Simulation summary

- Ba4Se3S (space group R-3m, No. 166): r2SCAN and r2SCAN+rVV10 optical permittivity ε_opt 4.71, ε_ionic 7.43, refractive index 2.17, birefringence 0.001, below-gap reflectance 0.136, α_e 37.1 Å³ per formula unit
- Cr4CoNiS8 (space group F-43m, No. 216): r2SCAN rate of change of the band gap with pressure -40.6 meV/GPa, computed dE_g/d ln V 3.67 eV, computed dE_g^dir/d ln V 1.99 eV, slope of ln(magnetic moment) vs. ln(volume) 0.55, bulk modulus 90.3 GPa
- Ni3Dy2Si5 (space group Ibam, No. 72): r2SCAN (remark: metallic, and in good metals electrons carry most of the heat) bulk/shear modulus ratio 1.71, longitudinal elastic wave velocity (v_l) 6.01 km/s, shear wave velocity 3.44 km/s, Debye velocity 3.82 km/s, Debye characteristic temperature 464 K, minimum lattice thermal conductivity 1.2 W/m-K
- YBaBS4 (space group C2/m, No. 12): DD-RSH-CAM+SOC computed E_gap 3.08 eV
- PtMo2Ti (space group F-43m, No. 216): LDA near-Fermi-level density of states (DOS, window half-width ≈ 0.2 eV) 1.407 states/eV per atom, average Fermi velocity 2.455 10⁵ m/s
- PdCs2ICl3 (space group Amm2, No. 38): r2SCAN+rVV10 electric field gradient V_zz at Cs 4.98 ×10²¹ V/m², electric field gradient asymmetry η at the cesium nucleus 0.86, absolute value of eQV_zz/h at the cesium nucleus 0.413 MHz, highest NQR transition frequency for Cs 0.081 MHz, electric field gradient V_zz at I 62.8 ×10²¹ V/m², electric field gradient asymmetry η at the iodine nucleus 0.13
- PaKRb2Cl8 (space group P2/m, No. 10): r2SCAN+rVV10 ΔE_f -2.18 eV atom⁻¹
- GaNi2Ho6 (space group Immm, No. 71): r2SCAN, from the Fermi surface average plasma frequency ω_p 1.82 eV